Simulation summary

Task: estimate the HSEsol result for the (110) surface of Na2LiRhH6 [Fm-3m] (10.2 Å film).
Answer: calculated energy gap 3.97 eV

Task: estimate the hybrid DFT (HSE06) result for a random substitutional alloy of MoxCr1−xTe2 (x = 0.625) [P63/mmc].
Answer: calculated energy gap 0.23 eV

Q: What does hybrid DFT (HSE06) give for bismuthyl nitrate [Aem2]?
A: The calculated energy gap is 4.34 eV.

Task: estimate the DFT (r2SCAN) result for MgTi2Si2 [P4/mbm].
Answer: calculated energy gap 0.00 eV

Task: estimate the mBEEF result for Ba3NdZn4 [P4/mmm].
Answer: calculated energy gap 0.00 eV

Task: estimate the hybrid DFT (HSE06) result for RuCuAl [I4mm].
Answer: calculated energy gap 0.00 eV

Task: estimate the hybrid DFT (HSE06) result for a random substitutional alloy of BaMoxNb1−xO3 (x = 0.5) [Pm-3m].
Answer: calculated energy gap 0.49 eV

Q: What does DFT (r2SCAN) give for Ti2Pd2Sn [Cmcm]?
A: The calculated energy gap is 0.00 eV.

Task: estimate the PBEsol+DMFT result for D019 Fe3Ga (+3% (0001) biaxial strain).
Answer: calculated energy gap 0.00 eV

Task: estimate the hybrid DFT (HSE06) result for La2Sc2Si2C [I4/mmm].
Answer: calculated energy gap 0.00 eV

Q: What does hybrid DFT (HSE06) give for Sc3As2Se [P-3m1]?
A: The calculated energy gap is 0.00 eV.

Q: What does vdW-DF-cx give for Nb2PtTe6 [C2/m]?
A: The calculated energy gap is 0.00 eV.

Q: What does hybrid DFT (HSE06) give for Pd3Fe7 [C2/m] (in the ferromagnetic phase)?
A: The calculated energy gap is 0.00 eV.

Q: What does hybrid DFT (HSE06) give for NaMgBi [P4/nmm]?
A: The calculated energy gap is 0.72 eV.

Q: What does r2SCAN+SOC give for Li2Ga [Cmcm]?
A: The calculated energy gap is 0.00 eV.

Q: What does hybrid DFT (HSE06) give for Mg3MnFe2Pt6 [Cmmm] (remark: not the ground state)?
A: The calculated energy gap is 0.00 eV.